Calculated properties

DFT (r2SCAN) predicts that HfTiCuAu [P4mm, #99] (remark: metallic, and in good metals electrons carry most of the heat) has a Wiedemann–Franz estimate of κe at T = 300 K of 38 W/m·K, a bulk-to-shear modulus ratio of 2.24, a longitudinal acoustic velocity of 4.41 km s⁻¹, a transverse sound velocity of 2.33 km s⁻¹, a Debye sound velocity vD of 2.61 km s⁻¹, a Debye temperature (ΘD) of 304 K and a lower limit of lattice thermal conductivity of 0.77 W/m·K.

hybrid DFT (HSE06) predicts that a (010)-oriented InGaAl3Sb5 surface [Cm, #8] (d_slab = 4.4 Å) has a surface energy of 0.46 J m-2.

hybrid DFT (HSE06) gives a (100)-oriented K3H5P4O14 surface [C2/c, #15] (terminated by half a plane of H over O, from the bulk band edges) a surface ionisation energy of 8.73 eV.

r2SCAN+rVV10 gives LiRaBiSe3 [P2_1/m, #11] a volume per atom of 29.4 Å^3/atom.

DFT (r2SCAN) gives Y4Cu5As8 [Amm2, #38] a mean Bader effective charge QB of Y of 1.78 e, a mean Bader effective charge QB of Cu of 0.06 e and a mean Bader effective charge QB of As of -0.93 e.

DFT (r2SCAN) gives tantalum monoboride (TaB) [Cmcm, #63] an average linear thermal expansion coefficient at 1000 K of 6.4 ×10⁻⁶ K⁻¹ and an average linear thermal expansion coefficient at 1300 K of 6.5 ×10⁻⁶ K⁻¹.

r2SCAN+rVV10 gives a CaHI(001) [P4/nmm]/C(100) [Fd-3m] stack a shortest film–substrate distance of 3.30 Å.

r2SCAN+U predicts that VSiO3 [R-3, #148] has a bulk modulus B of 228 GPa.

DFT (r2SCAN) predicts that NiRh5Zn4 [P4/mmm, #123] has a relative change in magnetic moment per unit volumetric strain, (dM/M)/(dV/V) of 1.01 and an inverse volume compressibility of 199 GPa.

revPBE0 predicts that MgCu2GeSe4 [I-42m, #121] (under uniaxial strain of -3% in the [001] direction) has a theoretical energy band gap of 1.92 eV.

r2SCAN+rVV10 predicts that a PtCoO2(0001) [R-3m]/RbLaS2(0001) [R-3m] stack (remark: this method failed a lab check: work of separation) has a work of interfacial separation of 0.843 J m-2.

GFN1-xTB (tight binding) predicts that Pd8Te [I4/mmm, #139] has a lowest zone-center optical phonon frequency (negative if imaginary) of 87.52 cm-1.

DFT (r2SCAN) predicts that MnPd5Sb [P4/mmm, #123] has a spontaneous magnetization of 0.46 T and a P(EF) of 27 %.

DFT (r2SCAN) predicts that MgZn2O3 [P3m1, #156] has a length of lattice vector a of 3.227 Å, a c-axis length of 7.875 Å, a ρ_calc of 4.747 g/cc, an average nearest-neighbor distance of 1.969 Å, a minimum distance from O to its nearest neighbors of 1.962 Å and a d_max from O to its first coordination shell of 1.983 Å.

DFT (r2SCAN) predicts that CaLa2Au6 [P6/mmm] has a Ca 3d partial density of states at the Fermi level per eV per Ca atom of 0.43, a La 5d partial density of states at the Fermi level per eV per La atom of 1.26, a La 4f partial density of states at the Fermi level per eV per La atom of 0.17 and an Au 5d partial density of states at the Fermi level per eV per Au atom of 0.065.

DFT (r2SCAN) predicts that CuGeAsS [R3m, #160] (T = 300 K) has a lattice contribution to the thermal conductivity along a within one grain of size 100 nm of 7.2 W/m·K, a lattice thermal conductivity along the b axis within a single 100 nm grain of 7.2 W/m·K and a lattice thermal conductivity κL of an individual 100 nm crystallite along the c axis of 4.7 W/m·K.